Computed values

PBEsol gives WTiPd4 (space group P4/mmm) a cell volume of 88.52 Å³ and a number of formula units Z of 1.